DFT results

At the r²SCAN level, Ca2AgHgAs2 in P-6m2 shows a cell volume per atom of 23.4 Å³/atom.